Calculated properties

Task: estimate the r²SCAN shifted to the HSE06 gap result for PbY2NpO8 [Cmmm].
Answer: direct absorption onset at α = 1 μm⁻¹ 3.96 eV, theoretical onset energy in excess of the band gap E_g 0.99 eV, direct absorption onset at α = 10 μm⁻¹ 4.55 eV, optical absorption coefficient for vertical transitions at a wavelength of 589 nm 0.00 per μm and limiting efficiency of a 0.5-micrometre-thick solar cell based on the direct absorption spectrum 0.2 %

Q: What does r2SCAN meta-GGA give for V2Te2O9 [Fdd2]?
A: The upper limit of the energy barrier to polarisation reversal is 281 meV per atom, the upper bound to the double-well depth of the polar distortion is 281 meV per atom, the upper limit on the intrinsic ferroelectric switching field E_sw is 53.7 MV/cm and the energy of the nonpolar reference structure relative to the polar phase is 281 meV per atom.

Q: What does r²SCAN with HSE06 band edges give for an Al-on-Li antisite (Al_Li) in LiAlSi2O6 [C2/c] (growth conditions most conducive to defect formation)?
A: The defect formation energy at mid-gap is 1.40 eV.

Task: estimate the r²SCAN + SOC result for electron carriers in langasite-type BNGS.
Answer: Seebeck coefficient (1e+18 cm⁻³ doping, 300 K) -604 μV K⁻¹, Seebeck coefficient (1e+19 cm⁻³ doping, 300 K) -408 μV K⁻¹, Seebeck coefficient (1e+20 cm⁻³ doping, 300 K) -224 μV K⁻¹ and Seebeck coefficient (1e+21 cm⁻³ doping, 300 K) -73 μV K⁻¹

Q: What does HSE06 hybrid DFT give for RaSnO3 [Pm-3m]?
A: The theoretical minimum vertical gap between the valence and conduction bands is 2.23 eV, the bandgap calculated with spin–orbit coupling (SOC) is 2.01 eV and the theoretical minimum direct band gap with spin-orbit coupling is 2.01 eV.

Task: estimate the r2SCAN meta-GGA result for V12Ga3Sn [Pmmm].
Answer: PDOS(E_F) of vanadium 3d orbitals per eV per atom of V 1.10, PDOS(E_F) of gallium 4s orbitals per eV per atom of Ga 0.018, PDOS(E_F) of gallium 4p orbitals per eV per atom of Ga 0.24, PDOS(E_F) of tin 5s orbitals per eV per atom of Sn 0.015 and PDOS(E_F) of tin 5p orbitals per eV per atom of Sn 0.19

Experiment gives Cu2O (Pn-3m) a surface ionisation energy of 5.4 eV.
Task: estimate the HSE06 hybrid DFT result for a (101)-oriented cuprous oxide surface [I41/amd] (terminated by Cu over Cu and O, from the bulk band edges).
Answer: VBM depth below vacuum 5.7 eV

Q: What does r2SCAN meta-GGA give for ZrNb4Mn5 [P4/mmm]?
A: The ⟨ε_2^inter⟩ (800–2500 nm) is 39.

Task: estimate the HSE06 hybrid DFT result for P on N's site next to interstitial F in wurtzite GaN [P63mc].
Answer: total magnetisation (charge state +3) 0 Bohr magnetons, total magnetisation (charge state +1) 0 Bohr magnetons and total magnetisation (charge state -1) 0 Bohr magnetons

Q: What does r2SCAN meta-GGA give for YbTcSi2O7 [C2]?
A: The energy above the ground-state hull is 72 meV per atom, the cohesive energy per atom is 6.15 eV atom⁻¹, the density is 5.60 g cm⁻³ and the formation energy per atom including spin-orbit coupling is -2.745 eV atom⁻¹.

Task: estimate the r2SCAN meta-GGA result for Sr6AsP2At3 [C2/m] (uniaxially strained by +1% along [100]).
Answer: a 8.026 angstrom, unit cell dimension b 13.74 angstrom, c-axis lattice parameter 16.22 angstrom, density 4.870 g cm⁻³, average nearest-neighbour interatomic distance 3.192 angstrom and shortest P–neighbor distance in the first coordination shell 3.037 angstrom

Task: estimate the HISS+SOC result for Ti6Ge2Pt [P-62m].
Answer: atomic volume 16 Å3/atom

Q: What does HSE06 hybrid DFT give for Na2Cr(CO3)(PO4) [P21/m]?
A: The theoretical minimum vertical gap between the valence and conduction bands is 5.32 eV.

Task: estimate the PET-MAD-S 1.6 (machine-learned potential) result for HfTiSi [I4/mmm].
Answer: formation energy -0.8 eV atom⁻¹

Q: What does r2SCAN meta-GGA give for Cs4BaAu6 [R-3c]?
A: The net spin moment is 0.0 Bohr magnetons per atom.

Task: estimate the G₀W₀@r²SCAN (with r²SCAN's spin-orbit coupling added) result for CdSc2Se4 [Fd-3m].
Answer: theoretical direct QP gap (G₀W₀+SOC) 1.71 eV and theoretical offset of the smallest direct gap above the band gap in G0W0 with SOC 0.00 eV

Task: estimate the r²SCAN+U result for NiGeO3 [R-3].
Answer: conduction-band effective mass 0.33 m₀

Task: estimate the PBEsol+DMFT result for stannite-type CuMn2InSe4 [I-42m] (uniaxially strained by +1% along [110]).
Answer: largest long-lived d-shell local moment in the paramagnetic state 4.810 Bohr magnetons and maximum instantaneous local moment of a d shell 4.830 Bohr magnetons

Q: What does TM give for ordered Mg0.5Zn1.5CoSn [P3m1] (remark: doubtful: it includes the strain energy of another functional's geometry)?
A: The formation energy is -0.1 eV atom⁻¹.

Q: What does HSE06 hybrid DFT give for C4H5LiO2 [C2/c]?
A: The theoretical minimum vertical gap between the valence and conduction bands is 5.19 eV and the bandgap calculated with spin–orbit coupling (SOC) is 5.02 eV.

Task: estimate the r²SCAN+rVV10 result for Tm5Sb3 [P63/mcm].
Answer: occupation n_5d per Tm atom 2.2, occupied Tm 5d band centre relative to E_F -2.20 eV, occupation n_5s per Sb atom 1.4, occupied Sb 5s band centre relative to E_F -10.22 eV, occupation n_5p per Sb atom 3.7 and occupied Sb 5p band centre relative to E_F -3.49 eV

Task: estimate the r2SCAN meta-GGA result for BeSn2N2 [Pm].
Answer: atomic volume 14 Å3/atom

Q: What does r2SCAN meta-GGA give for strontium tellurite [P21/c]?
A: The highest polar LO phonon frequency is 795 cm-1.

Task: estimate the HSE06+D3(BJ) result for Zr3S2Se4 [P-3m1].
Answer: formation energy -1.6 eV atom⁻¹